Simulation summary

According to r2SCAN+rVV10, the 155Gd Mössbauer parameters of ordered GdOBr$_{0.5}$Cl$_{0.5}$ (P4mm) has a mean isomer shift against a source in SmPd3 of 0.53 mm/s. According to r²SCAN, the 155Gd Mössbauer parameters of Gd$_8$Sn$_3$O$_8$ (C2/m) has a mean isomer shift against a source in SmPd3 of 0.49 mm/s.